Computed values

Crystal  Space group  System  Functional  Remark  Result
Ga2GeTe  I-42d  V_Ga  r²SCAN+rVV10 with HSE06 band edges  further charges may be stable  300 K emission peak width (FWHM) for capture of a VBM hole by the -2 charge state 0.20 eV
MoNiPt4  P2/c  -  r2SCAN  -  net magnetic moment μ 0.00 μ_B/atom